Computed values

WC predicts that ZnInGaSe4 (I-4) has a volume of the unit cell (14 atoms) of 348.4 Å³ and a volume per atom of 24.89 Å³.
SevenNet-0 (machine-learned potential) predicts that In3Br2I (P-6m2) has a volume of the unit cell of 236.2 Å³ and a number of formula units Z of 1.
r2SCAN predicts that TiRuGe (Ima2) has a volume of the unit cell (36 atoms) of 533.5 Å³.
SCAN predicts that WMoRuNi (Pmmm) has a volume of the unit cell of 54.14 Å³, a number of formula units Z of 1 and a volume per atom of 13.54 Å³.
PET-OMAD-S (machine-learned potential) predicts that In2AlGa3P4As2 (C2) has a volume of the unit cell (24 atoms) of 544.4 Å³.
r2SCAN gives CaZn3Te4 (P-4m2) a volume of the unit cell of 255.7 Å³ and a number of atoms in the cell of 8.
LDA gives NbAs2 (I4/mmm) a volume of the unit cell of 97.32 Å³ and a number of formula units Z of 2.
PBEsol gives KRb3Sr4Bi3As (I4mm) a volume of the unit cell of 1058 Å³ and a number of formula units Z of 2.
vdW-DF-cx predicts that SrPbHf2O6 (P4/mmm) has a volume of the unit cell of 139.9 Å³, a number of formula units Z of 1 and a volume per atom of 13.99 Å³.
r2SCAN gives Na5NbO5 (C2/c) a volume of the unit cell (Z = 4) of 610.7 Å³.
r2SCAN predicts that cubic zirconium oxide has a volume of the unit cell (Z = 4) of 132.0 Å³.
PBE predicts that B2AlSb3 (P3m1) has a volume of the unit cell (Z = 2) of 262.8 Å³.
r2SCAN gives copper monoselenide (I4/m) a volume of the unit cell of 331.0 Å³ and a number of formula units Z of 8.
PET-OMat-S (machine-learned potential) predicts that YScHg4 (P-1) has a volume of the unit cell of 141.9 Å³ and a number of atoms in the cell of 6.
r2SCAN gives Ge3Sn2SeTe4 (Imm2) a volume of the unit cell (20 atoms) of 581.9 Å³.
TM predicts that SrMgZnSi2 (P42/mmc) has a volume of the unit cell (10 atoms) of 200.7 Å³.
LDA predicts that 2H-tin(IV) sulfide (P-3m1) has a volume of the unit cell of 65.00 Å³ and a number of formula units Z of 1.
r2SCAN+rVV10 predicts that ilmenite-type sodium manganese trichloride has a volume of the unit cell (hexagonal axes) of 680.6 Å³ and a number of atoms in the cell of 30.
r2SCAN+rVV10 predicts that La3SnB (Pm-3m) has a volume of the unit cell (5 atoms) of 148.9 Å³.
r2SCAN predicts that Pd2AgBi2 (Immm) has a volume of the unit cell of 210.4 Å³ and a number of formula units Z of 2.
r2SCAN+U gives CuTiO2 (Pmma) a volume of the unit cell of 377.9 Å³ and a number of atoms in the cell of 32.
r2SCAN+rVV10 gives chalcopyrite ZnGeSb2 (I-42d) a volume of the unit cell of 448.8 Å³ and a number of formula units Z of 4.
r2SCAN gives HgWF6 (R-3m) a volume of the unit cell (hexagonal axes, Z = 3) of 471.6 Å³.
r2SCAN gives CdSe (P42/mnm) a volume of the unit cell (8 atoms) of 243.1 Å³.